HfNiSi (F-43m) / PW91 / unit cell volume (Z = 4) 194.4 Å³
CuAu-I GaAlAs2 / GFN1-xTB (tight binding) / unit cell volume 91.21 Å³ / number of formula units Z 1
CdZn3Se2Te2 (Cm) / r²SCAN / unit cell volume (16 atoms) 434.2 Å³
YAgGa (P63/mmc) / PET-OMAD-S (machine-learned potential) / unit cell volume 122.6 Å³ / number of atoms in the cell 6 / volume per atom 20.43 Å³